junction between calcium hafnate and PbHf₀.₂₅Sn₀.₇₅O₃ (substrate: PbHf₀.₂₅Sn₀.₇₅O₃(001)) / a dielectric-dependent hybrid with spin–orbit coupling / valence band lineup (CaHfO₃ measured from PbHf₀.₂₅Sn₀.₇₅O₃) -0.946 eV / computed band gap Eg of CaHfO₃ 6.550 eV / computed band gap Eg of PbHf₀.₂₅Sn₀.₇₅O₃ 3.796 eV
junction between strontium titanate and Ba₀.₅Ca₀.₅TiO₃ (substrate: Ba₀.₅Ca₀.₅TiO₃(001)) / a dielectric-dependent hybrid with spin–orbit coupling / valence band lineup (SrTiO₃ measured from Ba₀.₅Ca₀.₅TiO₃) 0.0452 eV / computed band gap Eg of SrTiO₃ 3.45 eV / computed band gap Eg of Ba₀.₅Ca₀.₅TiO₃ 3.39 eV